Simulation summary

When TaNbPd2 in Pmmm is calculated with DFT-r2SCAN, the imaginary part of the interband dielectric function at 3 eV is 13 and the imaginary part of the interband dielectric function at 5 eV is 13.

We ran DFT-r2SCAN on MgIr3B in P-62m and found that its imaginary part of the interband dielectric function at 3 eV is 16 and its imaginary part of the interband dielectric function at 5 eV is 7.4.

We ran DFT-r2SCAN on Ta6RhPt in Pm-3 and found that its imaginary part of the interband dielectric function at 3 eV is 16 and its imaginary part of the interband dielectric function at 5 eV is 10.

We ran DFT-r2SCAN on YRh5SnP2 in P4/mmm and found that its imaginary part of the interband dielectric function at 0.5 eV is 55, its imaginary part of the interband dielectric function at 0.75 eV is 28, its imaginary part of the interband dielectric function at 1 eV is 33, its imaginary part of the interband dielectric function at 1.25 eV is 45, its imaginary part of the interband dielectric function at 1.5 eV is 60 and its imaginary part of the interband dielectric function at 2 eV is 32.